Formula, Symmetry, System, Functional, Cleavage energy [meV Å⁻²], Mean in-plane tensile surface stress [N/m]
(0001)-oriented SiP surface, R-3m, "top layer P, then Si", r²SCAN+rVV10, 18.6, 0.1